Computed values

Q: What does r2SCAN meta-GGA give for AgBi2Pd5 (space group #139)?
A: The field gradient Vzz (Ag) is 3.90 ×10²¹ V/m², the field gradient's asymmetry (Ag) is 0.00, the field gradient Vzz (Bi) is -6.64 ×10²¹ V/m², the field gradient's asymmetry (Bi) is 0.00, the quadrupole coupling size (Bi) is 67.8 MHz and the highest NQR line (Bi) is 11.3 MHz.

Task: estimate the r2SCAN+U+rVV10 result for Cl5CuKTl2 (space group #108).
Answer: field gradient Vzz (Cu) -19.9 ×10²¹ V/m², field gradient's asymmetry (Cu) 0.18, quadrupole coupling size (Cu) 106 MHz and highest NQR line (Cu) 53.2 MHz

Q: What does r2SCAN+U give for CrVMoO7 (space group P-1)?
A: The field gradient Vzz (Cr) is -1.08 ×10²¹ V/m², the field gradient's asymmetry (Cr) is 0.84, the quadrupole coupling size (Cr) is 3.91 MHz, the highest NQR line (Cr) is 2.17 MHz, the field gradient Vzz (V) is -2.15 ×10²¹ V/m² and the field gradient's asymmetry (V) is 0.74.

Task: estimate the r2SCAN meta-GGA result for Ba6Pd2Rh (space group #58).
Answer: field gradient Vzz (Rh) 1.69 ×10²¹ V/m², field gradient's asymmetry (Rh) 0.18, field gradient Vzz (Pd) -0.71 ×10²¹ V/m², field gradient's asymmetry (Pd) 0.05, quadrupole coupling size (Pd) 11.3 MHz and highest NQR line (Pd) 3.39 MHz

Q: What does r2SCAN meta-GGA give for Ag2AsInS4 (space group #1)?
A: The field gradient Vzz (In) is -11.4 ×10²¹ V/m², the field gradient's asymmetry (In) is 0.83, the quadrupole coupling size (In) is 213 MHz, the highest NQR line (In) is 33.5 MHz, the field gradient Vzz (As) is -15.0 ×10²¹ V/m² and the field gradient's asymmetry (As) is 0.09.

Q: What does r2SCAN meta-GGA give for Ba2Rh2Ge (space group C2/c)?
A: The field gradient Vzz (Ge) is 5.57 ×10²¹ V/m², the field gradient's asymmetry (Ge) is 0.35, the quadrupole coupling size (Ge) is 26.4 MHz and the highest NQR line (Ge) is 4.36 MHz.

Task: estimate the r2SCAN meta-GGA result for F7GeY (space group #4).
Answer: field gradient Vzz (Y) -5.53 ×10²¹ V/m², field gradient's asymmetry (Y) 0.84, field gradient Vzz (Ge) 1.37 ×10²¹ V/m², field gradient's asymmetry (Ge) 0.86, quadrupole coupling size (Ge) 6.49 MHz and highest NQR line (Ge) 1.01 MHz

Q: What does r2SCAN meta-GGA give for Ge5Se4S (space group C2/m)?
A: The field gradient Vzz (S) is -0.91 ×10²¹ V/m², the quadrupole coupling size (S) is 1.52 MHz and the highest NQR line (S) is 0.785 MHz.

Q: What does r2SCAN meta-GGA give for Al11CoLa (space group #12)?
A: The field gradient Vzz (La) is -2.27 ×10²¹ V/m², the field gradient's asymmetry (La) is 0.01, the quadrupole coupling size (La) is 11.3 MHz, the highest NQR line (La) is 2.42 MHz, the field gradient Vzz (Co) is 1.12 ×10²¹ V/m² and the field gradient's asymmetry (Co) is 0.78.

Q: What does r2SCAN meta-GGA give for BSe3Y (space group #14)?
A: The field gradient Vzz (Y) is -4.34 ×10²¹ V/m², the field gradient's asymmetry (Y) is 0.32, the field gradient Vzz (B) is 2.51 ×10²¹ V/m², the field gradient's asymmetry (B) is 0.10, the quadrupole coupling size (B) is 2.47 MHz and the highest NQR line (B) is 1.24 MHz.

Q: What does r2SCAN meta-GGA give for Co4RhTi5 (space group #123)?
A: The field gradient Vzz (Rh) is -2.87 ×10²¹ V/m² and the field gradient's asymmetry (Rh) is 0.00.

Q: What does r2SCAN meta-GGA give for InPd6Y12 (space group #204)?
A: The field gradient Vzz (In) is 0.00 ×10²¹ V/m².